Calculated properties

At the DFT-PBEsol level, In6Al2N3As5 (R3m) shows a near-Fermi-level density of states (DOS, window half-width ≈ 0.4 eV) of 0.116 states/eV per atom.

According to PBEsol+SOC, Ag₃Au₃In₅Pd (P3m1) has a near-Fermi-level density of states (DOS, window half-width ≈ 0.4 eV) of 0.390 states/eV per atom.

According to r2SCAN+rVV10, a lead atom occupying an aluminum lattice site (Pb_Al) in AlHf₆In (P4/mmm) (1 in 4) has a near-Fermi-level density of states (DOS, window half-width ≈ 0.4 eV) of 0.804 states/eV per atom.

According to DFT-PBEsol, Zn substituting for Ga in Cu2MnGaSe4 (I-42m) (1 in 4) has a near-Fermi-level density of states (DOS, window half-width ≈ 0.4 eV) of 0.365 states/eV per atom, a DOS spin polarization near EF of 67.99 %, a total spin moment ms of the cell of 15 Bohr magnetons and a largest atomic spin magnetic moment of 3.792 Bohr magnetons.

According to DFT-HSE06, Ti8C3N2 (C2/m) has a near-Fermi-level density of states (DOS, window half-width ≈ 0.4 eV) of 0.348 states/eV per atom.

According to optB88-vdW, In₄LuS₈Sc (C2/m) (-3% biaxial strain in the (010) plane, other dimensions held) has a near-Fermi-level density of states (DOS, window half-width ≈ 0.4 eV) of 0.373 states/eV per atom.

According to WC, As₂BiY₃ (P-3m1) (P3m1 order with 33% unlike pairs) (remark: doubtful: a label or description may not fit the structure that was computed) has a near-Fermi-level density of states (DOS, window half-width ≈ 0.4 eV) of 0.200 states/eV per atom.

According to DFT-r2SCAN, S₂Te₂VW (P-6m2) (no spin) has a near-Fermi-level density of states (DOS, window half-width ≈ 0.4 eV) of 0.723 states/eV per atom.